Computed values

Ni3Sn-type Ti3In, Co_Ti, sublattice concentration 1/18 by r2SCAN => DOS within ~0.4 eV of EF 0.940 states/eV per atom, spin polarization ratio near the Fermi energy -0.25 %, M_tot per cell 4.57 μB, largest local magnetic moment (spin contribution) 1.784 μB
Ba2Au5As3 (P-4m2), V_Au^0 (site 4 of 4), 30-atom supercell by PBEsol (remark: doubtful: it relaxed to a cell whose proportions differ from the given one's by over 8%) => DOS within ~0.4 eV of EF 0.301 states/eV per atom
W5Mo3 (P4/mmm), neutral Mo vacancy (site 2 of 2), 32-atom cell by PBEsol => DOS within ~0.4 eV of EF 0.590 states/eV per atom
Nb6CoRh (P-4m2), 2/2 superlattice by r2SCAN => DOS within ~0.4 eV of EF 0.865 states/eV per atom
Hf2SnS5Te (P3m1), V_S^0 (site 3 of 5), 36-atom supercell by rVV10 => DOS within ~0.4 eV of EF 0.302 states/eV per atom
MnCoO4 (P21) by rVV10 (remark: doubtful) => DOS within ~0.4 eV of EF 0.503 states/eV per atom, spin polarization ratio near the Fermi energy 72.96 %, largest local magnetic moment (spin contribution) 2.495 μB
Cs2Lu2Bi2S (I4/mmm), V_Lu^0, 35-atom supercell by MS-B86bl => DOS within ~0.4 eV of EF 0.300 states/eV per atom
MnCu4ZnAl2 (P4/mmm) by optPBE-vdW => DOS within ~0.4 eV of EF 0.380 states/eV per atom, spin polarization ratio near the Fermi energy -18.30 %, largest local magnetic moment (spin contribution) 3.056 μB